DFT-HSE06 run on N40O20Si40 glass, vanadium atom occupying a Si site (remark: this method missed its lab check in oxides; a learned potential made the glass; often inside a band) finished: standard deviation over sites of the vertical level above valence band (charge -1 to -2) = 0.35 eV
DFT-HSE06 run on N0.5714Si0.4286 glass, Hf atom occupying a Si site (remark: this method missed its lab check in oxides; a learned potential made the glass; only 3 of 6 sites gave a value) finished: standard deviation over sites of the vertical level above valence band (charge +1 to 0) = 0.23 eV
DFT-HSE06 run on Ge33.33O66.67 glass, B atom occupying a Ge site (remark: this method missed its lab check; a learned potential made the glass) finished: standard deviation over sites of the vertical level above valence band (charge 0 to -1) = 0.43 eV, standard deviation over sites of the vertical level above valence band (charge -1 to 0) = 0.14 eV
DFT-HSE06 run on La40O60 glass, Lu atom occupying a La site (remark: this method missed its lab check; a learned potential made the glass) finished: standard deviation over sites of the vertical level above valence band (charge +1 to 0) = 0.63 eV